{"formula": "CUBICON-type VNa3P3O9N", "xc": "r²SCAN+U", "NV (300 K) [per cm³]": 6.4e+20, "energy offset ΔE to the next same-spin valence band [eV]": 0.00, "depth of the opposite-spin valence-band top below the VBM [eV]": 1.51}
{"formula": "BaTbPuO6", "sg": "P-31c", "xc": "DFT-r2SCAN", "NV (300 K) [per cm³]": 1.2e+20, "energy offset ΔE to the next same-spin valence band [eV]": 0.07, "depth of the opposite-spin valence-band top below the VBM [eV]": 0.13}
{"formula": "MnP4O12", "sg": "P21", "xc": "r²SCAN+U", "NV (300 K) [per cm³]": 1e+21, "energy offset ΔE to the next same-spin valence band [eV]": 0.00, "depth of the opposite-spin valence-band top below the VBM [eV]": 0.07}
{"formula": "TbCmV2O8", "sg": "I-4m2", "xc": "DFT-r2SCAN", "NV (300 K) [per cm³]": 1.5e+21, "energy offset ΔE to the next same-spin valence band [eV]": 0.00, "depth of the opposite-spin valence-band top below the VBM [eV]": 0.86}
{"formula": "ReLi6O6", "sg": "P-1", "xc": "DFT-r2SCAN", "NV (300 K) [per cm³]": 1.5e+20, "energy offset ΔE to the next same-spin valence band [eV]": 2.56, "depth of the opposite-spin valence-band top below the VBM [eV]": 2.43}
{"formula": "MoCl5 (molybdenum pentachloride)", "sg": "P-1", "xc": "r²SCAN+U+rVV10", "NV (300 K) [per cm³]": 1.5e+20, "energy offset ΔE to the next same-spin valence band [eV]": 0.22, "depth of the opposite-spin valence-band top below the VBM [eV]": 0.83}
{"formula": "MnReF6", "sg": "R-3", "xc": "r²SCAN+U", "NV (300 K) [per cm³]": 2.7e+21, "energy offset ΔE to the next same-spin valence band [eV]": 0.00, "depth of the opposite-spin valence-band top below the VBM [eV]": 0.96}
{"formula": "HgBaRb2F8", "sg": "P2/m", "xc": "DFT-r2SCAN", "NV (300 K) [per cm³]": 1.6e+21, "energy offset ΔE to the next same-spin valence band [eV]": 0.00, "depth of the opposite-spin valence-band top below the VBM [eV]": 0.02}
{"formula": "VLiNaBr6", "sg": "C2", "xc": "r²SCAN+U+rVV10", "NV (300 K) [per cm³]": 3.4e+19, "energy offset ΔE to the next same-spin valence band [eV]": 0.21, "depth of the opposite-spin valence-band top below the VBM [eV]": 0.29}
{"formula": "Ca2CmSbO6", "sg": "Pc", "xc": "DFT-r2SCAN", "NV (300 K) [per cm³]": 3.5e+20, "energy offset ΔE to the next same-spin valence band [eV]": 0.00, "depth of the opposite-spin valence-band top below the VBM [eV]": 0.63}